When RuCo2PdNi4 (P-4m2) is calculated with r2SCAN (remark: doubtful), the unit cell volume (8 atoms) is 94.65 Å³.
When calcite-type AlBO3 (R-3c, #167) is calculated with PBE, the unit cell volume (hexagonal axes) is 244.8 Å³, the number of atoms in the cell is 30 and the volume per atom is 8.160 Å³.
When IrCaGe2 (R-3m, #166) is calculated with OFR2, the unit cell volume (hexagonal axes, Z = 3) is 228.9 Å³ and the volume per atom is 19.08 Å³.
We ran MACE-MPA-0 (machine-learned potential) on Zr8AsP3 (I4mm, #107) and found that its unit cell volume is 439.7 Å³ and its number of formula units Z is 2.
We ran PBEsol on Ru5Ir (P-6m2, #187) and found that its unit cell volume (Z = 1) is 80.65 Å³.
When Mn3TeO8 (P2) is calculated with r2SCAN, the unit cell volume is 122.6 Å³, the number of formula units Z is 1 and the volume per atom is 10.21 Å³.
When Cd2GeSe4 (Fmm2, #42) is calculated with MACE-MPA-0+D3(BJ) (machine-learned potential), the unit cell volume is 783.4 Å³ and the number of formula units Z is 4.
When SnPb2F8 (C2/m, #12) is calculated with SevenNet-0 (machine-learned potential), the unit cell volume (22 atoms) is 384.5 Å³.
We ran r2SCAN on CaGeWO6 (Pna21, #33) and found that its unit cell volume is 407.5 Å³ and its number of formula units Z is 4.
We ran PBEsol on ReBaH9 (P63/mmc, #194) and found that its unit cell volume (Z = 2) is 217.4 Å³.
We ran r2SCAN on Cr4LiO2N3 (R-3m, #166) and found that its unit cell volume (hexagonal axes) is 265.2 Å³ and its number of atoms in the cell is 30.
We ran SevenNet-l3i5 (machine-learned potential) on Sc2TiO (P63/mmc) and found that its unit cell volume (Z = 2) is 127.9 Å³.
We ran HSE06 on Al2MnO4 spinel (Fd-3m, #227) and found that its unit cell volume is 549.9 Å³, its number of atoms in the cell is 56 and its volume per atom is 9.820 Å³.
When Zn6IrRu (Fm-3m, #225) is calculated with r2SCAN, the unit cell volume (32 atoms) is 430.4 Å³.
We ran r2SCAN on Fe2Ba3F10 (I4/mmm, #139) and found that its unit cell volume is 467.4 Å³, its number of formula units Z is 2 and its volume per atom is 15.58 Å³.
When Li3N (Pm-3m) is calculated with HSE06, the unit cell volume is 56.78 Å³, the number of formula units Z is 1 and the volume per atom is 14.20 Å³.
We ran mBEEF on TaCsI6 (C2/m, #12) and found that its unit cell volume (Z = 2) is 830.5 Å³ and its volume per atom is 51.90 Å³.
When Ni2Ba3O5 (P2221, #17) is calculated with r²SCAN+U, the unit cell volume (Z = 2) is 352.4 Å³ and the volume per atom is 17.62 Å³.
When CrH3 (Pm-3m) is calculated with r²SCAN-L, the unit cell volume (Z = 1) is 20.86 Å³.
We ran r²SCAN+U on AlInNi2O5 (Cm, #8) and found that its unit cell volume is 1505 Å³ and its number of atoms in the cell is 144.
We ran PBE on Zn2CdMgO4 (Pm, #6) and found that its unit cell volume is 106.8 Å³ and its number of atoms in the cell is 8.
When Cd2PCl (P3m1, #156) is calculated with PBE+D4, the unit cell volume (4 atoms) is 112.9 Å³.
When Ca3Mg2Cu2As4 (P-3m1) is calculated with PET-OMat-S+D3(BJ) (machine-learned potential), the unit cell volume (Z = 1) is 226.2 Å³.
When AuTa4 (Fmmm, #69) is calculated with PBEsol, the unit cell volume (20 atoms) is 349.1 Å³.
We ran HSE06 on α-PbO2-type MgH2 and found that its unit cell volume (12 atoms) is 118.7 Å³ and its volume per atom is 9.890 Å³.
We ran PBEsol on PtCu2Al (F-43m) and found that its unit cell volume is 207.4 Å³ and its number of formula units Z is 4.
We ran PET-OMat-S+D3(BJ) (machine-learned potential) on Bi2O2S (P-3m1, #164) and found that its unit cell volume is 91.62 Å³, its number of atoms in the cell is 5 and its volume per atom is 18.32 Å³.
When NiPtRuIrSi4 (Ima2, #46) is calculated with N12, the unit cell volume is 415.5 Å³ and the number of atoms in the cell is 32.
When YScInN3 (P3m1) is calculated with PET-MAD-S 1.6 (machine-learned potential), the unit cell volume (6 atoms) is 76.84 Å³.
When ZnHgMg (P63/mmc, #194) is calculated with r2SCAN, the unit cell volume is 113.6 Å³ and the number of atoms in the cell is 6.
We ran PBE+D3(BJ) on ZnHgSSe (P3m1, #156) and found that its unit cell volume is 98.69 Å³ and its number of atoms in the cell is 4.
We ran LDA on CuLaN3 (R-3m, #166) and found that its unit cell volume (hexagonal axes, Z = 3) is 167.5 Å³ and its volume per atom is 11.17 Å³.